{"compound": "lanarkite-type dilead molybdate", "system": "(001) surface, O-terminated, with Mo beneath", "method": "r2SCAN", "vertical relaxation of surface oxygen (negative towards the centre of the slab) [Å]": -0.28}
{"compound": "LuRu3O9", "space_group": "P21/m", "system": "(001) surface, ending in half a plane of Ru over O", "method": "r2SCAN", "vertical relaxation of surface ruthenium (negative towards the centre of the slab) [Å]": -1.11}